Compound	Symmetry	Functional	Result	measured
NiTaO4	No. 109	r2SCAN+U shifted to the HSE06 gap	refractive index at 589 nm (across c) 3.92; refractive index at 589 nm (along c) 3.74	-
BaNiUS3	No. 63	r2SCAN shifted to the HSE06 gap	refractive index at 589 nm (along a) 3.26; refractive index at 589 nm (along b) 3.07; refractive index at 589 nm (along c) 3.49	-
ZnTiSb(PO4)3	R3c	r2SCAN shifted to the HSE06 gap	refractive index at 589 nm (across c) 1.99; refractive index at 589 nm (along c) 2.21	-
C12H8Cl2N4Ni	No. 43	r2SCAN+rVV10 shifted to the HSE06 gap	refractive index at 589 nm (along a) 1.95; refractive index at 589 nm (along b) 2.00; refractive index at 589 nm (along c) 1.62	-
Rb3SrCa2Cl9	No. 164	r2SCAN+rVV10 shifted to the HSE06 gap	refractive index at 589 nm (across c) 1.62; refractive index at 589 nm (along c) 1.63	-
RaMoN3	No. 12	r2SCAN shifted to the HSE06 gap	refractive index at 589 nm (along b) 2.51; refractive index at 589 nm (at 50° from c) 3.05; refractive index at 589 nm (at 35° from a) 3.99	-
Sr6Y2Al4O15	No. 5	r2SCAN shifted to the HSE06 gap	refractive index at 589 nm (along b) 1.78; refractive index at 589 nm (at 32° from c) 1.79; refractive index at 589 nm (at 31° from a) 1.80	-
PbLa2I2	P-3m1	r2SCAN shifted to the HSE06 gap+SOC	refractive index at 589 nm (across c) 2.38; refractive index at 589 nm (along c) 3.19	-
Mg2Ge2As3P	No. 5	r2SCAN shifted to the HSE06 gap	refractive index at 589 nm (along b) 3.68; refractive index at 589 nm (at 10° from c) 3.70; refractive index at 589 nm (at 18° from a) 3.83	-
CaZrSiO5	No. 15	r2SCAN shifted to the HSE06 gap	refractive index at 589 nm (nearly perpendicular to the bc plane) 1.79; refractive index at 589 nm (along b) 1.82; refractive index at 589 nm (at 7° from c) 1.86	-
NaSr2AcTe4	No. 10	r2SCAN+rVV10 shifted to the HSE06 gap	refractive index at 589 nm (at 43° from a) 2.60; refractive index at 589 nm (along b) 2.63; refractive index at 589 nm (at 24° from c) 2.67	-
Ba6ZnCo5Si6O24	No. 1	r2SCAN+U shifted to the HSE06 gap	refractive index at 589 nm (along a) 1.75; refractive index at 589 nm (nearly perpendicular to the ab plane) 1.76; refractive index at 589 nm (at 9° from b) 1.76	-
NaAcCoO4	No. 11	r2SCAN+U shifted to the HSE06 gap	refractive index at 589 nm (nearly perpendicular to the ab plane) 1.90; refractive index at 589 nm (at 9° from b) 1.90; refractive index at 589 nm (along a) 2.02	-
V2OF5	No. 1	r2SCAN+U shifted to the HSE06 gap	refractive index at 589 nm (at 47° from b) 1.68; refractive index at 589 nm (at 36° from a) 1.92; refractive index at 589 nm (at 45° from b) 2.15	-
Ba3GeS5	No. 140	r2SCAN+rVV10 shifted to the HSE06 gap	refractive index at 589 nm (across c) 2.34; refractive index at 589 nm (along c) 2.36	-
CrIrF6	No. 148	r2SCAN+U shifted to the HSE06 gap	refractive index at 589 nm (across c) 1.82; refractive index at 589 nm (along c) 1.86	-
CaZr4O9	C2/m	r2SCAN shifted to the HSE06 gap	refractive index at 589 nm (at 31° from c) 2.05; refractive index at 589 nm (at 29° from a) 2.11; refractive index at 589 nm (along b) 2.13	-
Pb7Cl2F12	P-6	r2SCAN shifted to the HSE06 gap	refractive index at 589 nm (across c) 1.96; refractive index at 589 nm (along c) 1.99	-
AgSc(SeO4)2	No. 12	r2SCAN shifted to the HSE06 gap	refractive index at 589 nm (along b) 1.78; refractive index at 589 nm (at 39° from a) 1.80; refractive index at 589 nm (at 40° from c) 1.83	-
chromium niobate	No. 60	r2SCAN+U shifted to the HSE06 gap	refractive index at 589 nm (along a) 2.42; refractive index at 589 nm (along b) 2.26; refractive index at 589 nm (along c) 2.42	-
SrCrO4	P21/c	r2SCAN shifted to the HSE06 gap	refractive index at 589 nm (along b) 2.06; refractive index at 589 nm (at 20° from a) 2.08; refractive index at 589 nm (at 60° from c) 2.15	refractive index = 2.01
RbMnSbCl6	No. 149	r2SCAN+U+rVV10 shifted to the HSE06 gap	refractive index at 589 nm (across c) 1.93; refractive index at 589 nm (along c) 1.88	-
TlSH	No. 63	r2SCAN shifted to the HSE06 gap	refractive index at 589 nm (along a) 3.03; refractive index at 589 nm (along b) 2.38; refractive index at 589 nm (along c) 2.92	-
CuAs2O6	No. 15	r2SCAN shifted to the HSE06 gap	refractive index at 589 nm (at 5° from c) 1.76; refractive index at 589 nm (along b) 1.83; refractive index at 589 nm (nearly perpendicular to the bc plane) 1.84	-